orthorhombic magnesium metastannate (MgSnO3) (Cmcm) by r²SCAN+rVV10 → net magnetic moment μ 0.00 μB per atom